First-principles data

- BaCu2GeSe4 in P3121, Sb on Ge's site: r2SCAN+rVV10 with HSE06 band edges unpaired electrons (charge +1) 0.00, unpaired electrons (charge 0) 1, unpaired electrons (charge -1) 0.00
- In2 Mo1 O6 in P42/mnm, tetragonal, In_i defect: r2SCAN with HSE06 band edges (remark: further charges may be stable) unpaired electrons (charge +3) 0.00, unpaired electrons (charge +2) 1
- MgSe2O5 in Pbcn, Cu on Mg's site: r2SCAN with HSE06 band edges (remark: further charges may be stable) unpaired electrons (charge +1) 2, unpaired electrons (charge 0) 1, unpaired electrons (charge -1) 0.00
- Sc2Mo3O12 in Pbcn, O vacancy, site 8d at 0.24 0.32 0.49: r2SCAN with HSE06 band edges (remark: further charges may be stable) unpaired electrons (charge +2) 0.00, unpaired electrons (charge +1) 1, unpaired electrons (charge 0) 0.00
- La4 O8 Si1 in Pnma, orthorhombic, F_O defect, crystallographic site 8d, x/a = 0.0, y/b = 0.51, z/c = 0.26: r2SCAN with HSE06 band edges unpaired electrons (charge +1) 0.00, unpaired electrons (charge 0) 1, unpaired electrons (charge -1) 0.00
- Ag2ZnIn2S5 in Cm, Zn vacancy: r2SCAN with HSE06 band edges (remark: further charges may be stable) unpaired electrons (charge -1) 1, unpaired electrons (charge -2) 0.00
- K1 Pt2 S3 in R-3m, rhombohedral, Cl_S defect: r2SCAN with HSE06 band edges unpaired electrons (charge +1) 0.00, unpaired electrons (charge 0) 1, unpaired electrons (charge -1) 0.00
- Mg6 O8 Sn1 in Fm-3m, cubic, V_Mg defect: r2SCAN with HSE06 band edges (remark: The perfect crystal gains by a distortion that a defect or a carrier set off in another calculation, so it is probably unstable at 0 K, and these numbers are for the undistorted form) unpaired electrons (charge -1) 1, unpaired electrons (charge -2) 0.00
- C4H6N8S2 in P21/c, monoclinic, V_C defect, site multiplicity 4, Wyckoff letter e, coordinates 0.4 0.07 0.14: r2SCAN+rVV10 with HSE06 band edges unpaired electrons (charge 0) 0.00, unpaired electrons (charge -1) 1, unpaired electrons (charge -2) 0.00
- Al10 B12 Ba8 O41 in P-1, triclinic, O_i defect: r2SCAN with HSE06 band edges unpaired electrons (charge +1) 1, unpaired electrons (charge 0) 0.00, unpaired electrons (charge -1) 1, unpaired electrons (charge -2) 0.00
- Cu2WO4 in P-1, C on O's site, site 2i at 0.13 0.66 0.6: r2SCAN with HSE06 band edges unpaired electrons (charge +1) 1, unpaired electrons (charge -1) 1, unpaired electrons (charge -2) 0.00
- monoclinic La2SiO5, Zr_La defect, site multiplicity 4, Wyckoff letter e, coordinates 0.01 0.12 0.23: r2SCAN with HSE06 band edges unpaired electrons (charge +1) 0.00, unpaired electrons (charge 0) 1, unpaired electrons (charge -1) 0.00, unpaired electrons (charge -2) 1